Calculated properties

1T-niobium(IV) selenide (NbSe2)
functional: PBEsol+DMFT
electronic specific heat coefficient Cel/T: 4.701 mJ/(mol K²)
experimental value: NbSe2 (P63/mmc): Sommerfeld coefficient = 20.49 mJ/(mol K²)

CdCu3Ni4O48V16 (C2, no. 5), element: Cd
functional: a learned potential, harmonic, at constant volume, without any electrons' part, on a structure that the potential relaxed and DFT didn't
constant-volume heat capacity CV at 298 K (MLIP, harmonic approximation): 1310 J/(mol K)

Ba15CaO4F24 (Cm)
functional: r2SCAN, harmonic, at constant volume
harmonic phonon specific heat Cph at 298 K using the r2SCAN functional: 1016 J/(mol K)

(100)-oriented Fe2LuSi2 surface (I4/mmm, no. 139), 7.7 Å film
functional: PBEsol+DMFT
electronic specific heat coefficient Cel/T: 41.095 mJ/(mol K²)

CoFe3MnPt (Pmm2, no. 25)
functional: PBEsol+DMFT
electronic specific heat coefficient Cel/T: 73.32 mJ/(mol K²)

PdZnAl4 (I41/amd)
functional: r2SCAN
E above hull: 0.0 meV atom⁻¹
cohesive energy (E_coh): 3.67 eV per atom
DOS at EF: 0.29 per eV per atom
unenhanced Sommerfeld coefficient γ: 4.20 mJ/(mol K²)
mass per unit volume: 4.52 g cm⁻³

La2Rh3ZnGa4 (P-4m2)
functional: r2SCAN
E above hull: 67 meV atom⁻¹
cohesive energy (E_coh): 4.46 eV per atom
DOS at EF: 0.70 per eV per atom
unenhanced Sommerfeld coefficient γ: 16.6 mJ/(mol K²)
mass per unit volume: 8.12 g cm⁻³

BiSb3Te6 (R-3m, no. 166)
functional: r2SCAN+rVV10
phonon entropy at 50 K: 105 J/(mol K)
phonon entropy at 100 K: 236 J/(mol K)
phonon entropy at 200 K: 397 J/(mol K)
phonon entropy at 298 K: 494 J/(mol K)
phonon entropy at 600 K: 667 J/(mol K)
phonon entropy at 1000 K: 794 J/(mol K)

WIrCoCu (F-43m), at 2 GPa
functional: PBEsol+DMFT
electronic specific heat coefficient Cel/T: 19.896 mJ/(mol K²)

C2P2Ti3V (P-3m1, no. 164), +2.4% uniaxial strain along [0001]
functional: PBEsol+DMFT
electronic specific heat coefficient Cel/T: 11.856 mJ/(mol K²)

Ge4NbTi2Zr3 (Amm2, no. 38)
functional: PBEsol+DMFT
electronic specific heat coefficient Cel/T: 22.80 mJ/(mol K²)

AgMo6Se6 (C2/m, no. 12)
functional: r2SCAN+rVV10
E above hull: 70 meV atom⁻¹
cohesive energy (E_coh): 4.71 eV per atom
DOS at EF: 0.33 per eV per atom
unenhanced Sommerfeld coefficient γ: 10.0 mJ/(mol K²)
mass per unit volume: 6.88 g cm⁻³

CuGa5IrLa (Imm2, no. 44)
functional: r2SCAN
E above hull: 57 meV atom⁻¹
cohesive energy (E_coh): 4.17 eV per atom
DOS at EF: 0.34 per eV per atom
unenhanced Sommerfeld coefficient γ: 6.48 mJ/(mol K²)
mass per unit volume: 8.60 g cm⁻³
SOC-corrected formation energy: -0.518 eV per atom

AuY3Zn8 (R3m, no. 160)
functional: r2SCAN
E above hull: 111 meV atom⁻¹
cohesive energy (E_coh): 2.66 eV per atom
DOS at EF: 0.43 per eV per atom
unenhanced Sommerfeld coefficient γ: 12.2 mJ/(mol K²)
mass per unit volume: 7.64 g cm⁻³
SOC-corrected formation energy: -0.368 eV per atom

delafossite O2PdRh, -2% uniaxial strain along [11-20]
functional: PBEsol+DMFT
electronic specific heat coefficient Cel/T: 1.720 mJ/(mol K²)

Au3Hf (Pmmn, no. 59)
functional: r2SCAN
E above hull: 0.0 meV atom⁻¹
cohesive energy (E_coh): 4.66 eV per atom
DOS at EF: 0.41 per eV per atom
unenhanced Sommerfeld coefficient γ: 3.88 mJ/(mol K²)
mass per unit volume: 17.78 g cm⁻³
SOC-corrected formation energy: -0.533 eV per atom